First-principles data

When MgCdO2 (Cm) (at 300 K) is calculated with r²SCAN, the lattice thermal conductivity within one 100 nm grain (a) is 5.0 W/(m K), the lattice thermal conductivity within one 100 nm grain (b) is 14 W/(m K) and the lattice thermal conductivity within one 100 nm grain (c) is 6.2 W/(m K). We ran r²SCAN+U on Zn₂FeRh₃O₈ (R3̄m, rhombohedral) (T = 300 K) and found that its lattice thermal conductivity within one 100 nm grain (a) is 15 W/(m K), its lattice thermal conductivity within one 100 nm grain (b) is 15 W/(m K) and its lattice thermal conductivity within one 100 nm grain (c) is 11 W/(m K). When Ag₂MnGaSe₄ (I4̄, tetragonal) (T = 300 K) is calculated with r²SCAN+rVV10 (remark: metallic, and in good metals electrons carry most of the heat; the lattice part leaves out scattering by electrons, so may be too high), the lattice thermal conductivity within one 100 nm grain (a) is 0.79 W/(m K), the lattice thermal conductivity within one 100 nm grain (b) is 0.79 W/(m K) and the lattice thermal conductivity within one 100 nm grain (c) is 0.74 W/(m K). When fairfieldite (Ca₂Mn(PO₄)₂·2H₂O) (T = 600 K) is calculated with r²SCAN+U, the lattice thermal conductivity within one 100 nm grain (a) is 2.1 W/(m K), the lattice thermal conductivity within one 100 nm grain (b) is 1.9 W/(m K) and the lattice thermal conductivity within one 100 nm grain (c) is 1.8 W/(m K). When InCrTeO₆ (P3̄1c, trigonal) (T = 600 K) is calculated with r²SCAN+U, the lattice thermal conductivity within one 100 nm grain (a) is 5.6 W/(m K), the lattice thermal conductivity within one 100 nm grain (b) is 5.6 W/(m K) and the lattice thermal conductivity within one 100 nm grain (c) is 4.8 W/(m K). We ran r²SCAN+rVV10 on Si₂Te (Cmcm, orthorhombic) (T = 300 K) and found that its lattice thermal conductivity within one 100 nm grain (a) is 17 W/(m K), its lattice thermal conductivity within one 100 nm grain (b) is 0.66 W/(m K) and its lattice thermal conductivity within one 100 nm grain (c) is 11 W/(m K). We ran r²SCAN on ordered Mg₀.₅Hg₀.₅O (R3̄m, rhombohedral) (T = 600 K) and found that its lattice thermal conductivity within one 100 nm grain (a) is 6.9 W/(m K), its lattice thermal conductivity within one 100 nm grain (b) is 6.9 W/(m K) and its lattice thermal conductivity within one 100 nm grain (c) is 8.9 W/(m K). We ran r²SCAN on YBiV₂O₈ (I4̄m2, tetragonal) (T = 600 K) and found that its lattice thermal conductivity within one 100 nm grain (a) is 1.5 W/(m K), its lattice thermal conductivity within one 100 nm grain (b) is 1.5 W/(m K) and its lattice thermal conductivity within one 100 nm grain (c) is 2.1 W/(m K). When Zn₂MnTa₂O₈ (C2/c, monoclinic) (T = 300 K) is calculated with r²SCAN+U, the lattice thermal conductivity within one 100 nm grain (a) is 2.0 W/(m K), the lattice thermal conductivity within one 100 nm grain (b) is 2.7 W/(m K) and the lattice thermal conductivity within one 100 nm grain (c) is 3.8 W/(m K). We ran r²SCAN on PbTi₂O₅ (Pmmn, orthorhombic) (T = 300 K) and found that its lattice thermal conductivity within one 100 nm grain (a) is 3.6 W/(m K), its lattice thermal conductivity within one 100 nm grain (b) is 2.6 W/(m K) and its lattice thermal conductivity within one 100 nm grain (c) is 1.2 W/(m K). When Mg₂ZnSeS₂ (Cmc2₁, orthorhombic) (T = 300 K) is calculated with r²SCAN, the lattice thermal conductivity within one 100 nm grain (a) is 4.4 W/(m K), the lattice thermal conductivity within one 100 nm grain (b) is 5.0 W/(m K) and the lattice thermal conductivity within one 100 nm grain (c) is 7.0 W/(m K). When Ca₃Ni₃PdO₈ (R3̄m, rhombohedral) (T = 300 K) is calculated with r²SCAN+U, the lattice thermal conductivity within one 100 nm grain (a) is 6.0 W/(m K), the lattice thermal conductivity within one 100 nm grain (b) is 6.0 W/(m K) and the lattice thermal conductivity within one 100 nm grain (c) is 5.5 W/(m K). When CoPt₃O₆ (Cmmm, orthorhombic) (T = 300 K) is calculated with r²SCAN+U, the lattice thermal conductivity within one 100 nm grain (a) is 12 W/(m K), the lattice thermal conductivity within one 100 nm grain (b) is 10 W/(m K) and the lattice thermal conductivity within one 100 nm grain (c) is 20 W/(m K). When Cs₂Cu₂TiSe₄ (P4₂/mcm, tetragonal) (T = 300 K) is calculated with r²SCAN+rVV10, the lattice thermal conductivity within one 100 nm grain (a) is 1.6 W/(m K), the lattice thermal conductivity within one 100 nm grain (b) is 1.6 W/(m K) and the lattice thermal conductivity within one 100 nm grain (c) is 1.0 W/(m K). When chalcopyrite-type NaPN₂ (T = 300 K) is calculated with r²SCAN, the lattice thermal conductivity within one 100 nm grain (a) is 11 W/(m K), the lattice thermal conductivity within one 100 nm grain (b) is 11 W/(m K) and the lattice thermal conductivity within one 100 nm grain (c) is 8.3 W/(m K). When KPdZrF₇ (Pnna, orthorhombic) (T = 300 K) is calculated with r²SCAN, the lattice thermal conductivity within one 100 nm grain (a) is 0.93 W/(m K), the lattice thermal conductivity within one 100 nm grain (b) is 1.0 W/(m K) and the lattice thermal conductivity within one 100 nm grain (c) is 0.81 W/(m K). We ran r²SCAN+rVV10 on InSe (C2/m) (at 300 K) and found that its lattice thermal conductivity within one 100 nm grain (a) is 3.1 W/(m K), its lattice thermal conductivity within one 100 nm grain (b) is 3.1 W/(m K) and its lattice thermal conductivity within one 100 nm grain (c) is 1.5 W/(m K). When Sr2LuNbO6 (P21/c) (at 600 K) is calculated with r²SCAN, the lattice thermal conductivity within one 100 nm grain (a) is 1.6 W/(m K), the lattice thermal conductivity within one 100 nm grain (b) is 1.5 W/(m K) and the lattice thermal conductivity within one 100 nm grain (c) is 1.6 W/(m K). We ran r²SCAN on BaTa2O6 (Pbam) (at 300 K) and found that its lattice thermal conductivity within one 100 nm grain (a) is 2.0 W/(m K), its lattice thermal conductivity within one 100 nm grain (b) is 1.8 W/(m K) and its lattice thermal conductivity within one 100 nm grain (c) is 7.8 W/(m K). We ran r²SCAN on Mg₂Te₂O₇ (Cm, monoclinic) (T = 600 K) and found that its lattice thermal conductivity within one 100 nm grain (a) is 2.4 W/(m K), its lattice thermal conductivity within one 100 nm grain (b) is 1.6 W/(m K) and its lattice thermal conductivity within one 100 nm grain (c) is 1.6 W/(m K). We ran r²SCAN on Cs₃AuGe₄ (Pmmn, orthorhombic) (T = 300 K) and found that its lattice thermal conductivity within one 100 nm grain (a) is 0.30 W/(m K), its lattice thermal conductivity within one 100 nm grain (b) is 0.24 W/(m K) and its lattice thermal conductivity within one 100 nm grain (c) is 0.48 W/(m K). When Mo9Se11 (P63/m) (at 600 K) is calculated with r²SCAN (remark: metallic, and in good metals electrons carry most of the heat; the lattice part leaves out scattering by electrons, so may be too high), the lattice thermal conductivity within one 100 nm grain (a) is 0.60 W/(m K), the lattice thermal conductivity within one 100 nm grain (b) is 0.60 W/(m K) and the lattice thermal conductivity within one 100 nm grain (c) is 1.3 W/(m K). When KPrSiSe₄ (P2₁, monoclinic) (T = 300 K) is calculated with r²SCAN+rVV10, the lattice thermal conductivity within one 100 nm grain (a) is 0.69 W/(m K), the lattice thermal conductivity within one 100 nm grain (b) is 0.72 W/(m K) and the lattice thermal conductivity within one 100 nm grain (c) is 0.38 W/(m K). We ran r²SCAN on Zr2Pt2GaSb (I-42d) (at 600 K) and found that its lattice thermal conductivity within one 100 nm grain (a) is 4.0 W/(m K), its lattice thermal conductivity within one 100 nm grain (b) is 4.0 W/(m K) and its lattice thermal conductivity within one 100 nm grain (c) is 3.9 W/(m K). When Ag₂GaAlSe₄ (I4̄, tetragonal) (T = 300 K) is calculated with r²SCAN+rVV10, the lattice thermal conductivity within one 100 nm grain (a) is 0.62 W/(m K), the lattice thermal conductivity within one 100 nm grain (b) is 0.62 W/(m K) and the lattice thermal conductivity within one 100 nm grain (c) is 0.52 W/(m K). We ran r²SCAN+rVV10 on Pd2CrO6 (P-1) (at 600 K) and found that its lattice thermal conductivity within one 100 nm grain (a) is 12 W/(m K), its lattice thermal conductivity within one 100 nm grain (b) is 4.1 W/(m K) and its lattice thermal conductivity within one 100 nm grain (c) is 5.7 W/(m K). When BiFe(BO₃)₂ (R3̄, rhombohedral) (T = 300 K) is calculated with r²SCAN+U, the lattice thermal conductivity within one 100 nm grain (a) is 3.8 W/(m K), the lattice thermal conductivity within one 100 nm grain (b) is 3.8 W/(m K) and the lattice thermal conductivity within one 100 nm grain (c) is 3.0 W/(m K). We ran r²SCAN on AgScP₂O₇ (C2, monoclinic) (T = 600 K) and found that its lattice thermal conductivity within one 100 nm grain (a) is 1.6 W/(m K), its lattice thermal conductivity within one 100 nm grain (b) is 1.2 W/(m K) and its lattice thermal conductivity within one 100 nm grain (c) is 1.8 W/(m K). When Ba6Te5S (C2/m) (at 300 K) is calculated with r²SCAN+rVV10, the lattice thermal conductivity within one 100 nm grain (a) is 2.4 W/(m K), the lattice thermal conductivity within one 100 nm grain (b) is 2.0 W/(m K) and the lattice thermal conductivity within one 100 nm grain (c) is 2.3 W/(m K). We ran r²SCAN on CaMnSe2 (R-3m) (at 600 K) and found that its lattice thermal conductivity within one 100 nm grain (a) is 1.1 W/(m K), its lattice thermal conductivity within one 100 nm grain (b) is 1.1 W/(m K) and its lattice thermal conductivity within one 100 nm grain (c) is 1.3 W/(m K). When manganese dioxide (P4₂/m, tetragonal) (T = 300 K) is calculated with r²SCAN+U, the lattice thermal conductivity within one 100 nm grain (a) is 7.3 W/(m K), the lattice thermal conductivity within one 100 nm grain (b) is 7.3 W/(m K) and the lattice thermal conductivity within one 100 nm grain (c) is 48 W/(m K). When SmTiO₃ (Pnma, orthorhombic) (T = 300 K) is calculated with r²SCAN+U, the lattice thermal conductivity within one 100 nm grain (a) is 4.0 W/(m K), the lattice thermal conductivity within one 100 nm grain (b) is 4.5 W/(m K) and the lattice thermal conductivity within one 100 nm grain (c) is 3.9 W/(m K).